formula, symmetry, theory, result
cubic NbPt, Pm-3m, PET-OMAD-S (machine-learned potential), cell volume 33.10 Å³; number of formula units Z 1; volume per atom 16.55 Å³
trigonal WMo5, P-3m1, TPSS, volume of the unit cell 94.28 Å³; number of atoms in the cell 6
wurtzite BP, -, PBE0-1/3, unit cell volume (Z = 2) 45.84 Å³; volume per atom 11.46 Å³
CaAl2Si2-type BaCd2As2, P-3m1, DFT-PBEsol, cell volume 133.6 Å³; number of formula units Z 1
tetragonal Tb2InGe2, P4/mbm, DFT-r2SCAN, cell volume V 227.7 Å³; number of formula units Z 2; volume per atom 22.77 Å³
trigonal Tl2Al2SeTe3, P3m1, rVV10, cell volume V 265.5 Å³; number of atoms in the cell 8
monoclinic CdHg4Se3Te2, Cm, MACE-MPA-0 (machine-learned potential), unit cell volume 667.4 Å³; number of formula units Z 2
Ga3AlBi3As, Pm, HISS, unit cell volume 231.8 Å³; number of formula units Z 1; volume per atom 28.98 Å³